Calculated properties

formula  symmetry  case  functional  remark  result
ScInCr2O8  P-3m1  -  N12  -  median of the energy distribution of optical transitions 4.662 eV
ScGaInAlN4  Pm  1 + 1 superlattice  r2SCAN  -  median of the energy distribution of optical transitions 6.765 eV
Mg2PbSnSe2Te2  P3m1, no. 156  -3% (0001) biaxial strain  HSE06+BSE  -  median of the energy distribution of optical transitions 3.794 eV
Al4PbBaSe4Te4  C222, no. 21  in the unit cell of BaCaAl4Se4Te4  PBEsol  -  median of the energy distribution of optical transitions 4.216 eV
FeKF6  R-3, no. 148  -  HSE06  doubtful: the result may have an error that comes from the set-up or the analysis  median of the energy distribution of optical transitions 7.393 eV
GeF4  I-43m, no. 217  at 3 gigapascals  r2SCAN+D3(BJ)  -  median of the energy distribution of optical transitions 14.36 eV
KSrSb  P4/nmm  -  LDA  -  median of the energy distribution of optical transitions 2.974 eV
Ca2MgO2I2  C2/m  -  r2SCAN  -  median of the energy distribution of optical transitions 7.440 eV
Ga2Ca2O5  Ima2, no. 46  uniaxially strained by -1.2% along [010]  r2SCAN  -  median of the energy distribution of optical transitions 9.706 eV; ΔE vs. the undeformed cell 1.056 meV atom⁻¹; uniaxial normal stress (compression negative) -2.109 GPa
Ag4SiCSe6  Pm  -  r2SCAN  -  median of the energy distribution of optical transitions 3.824 eV